crystal & symmetry & case & theory & d_max from Ge to its first coordination shell [angstrom] \\
\hline
GeSe3 & No. 11 & -1.6% isotropic strain within the (001) plane & r2SCAN+rVV10 & 2.996 \\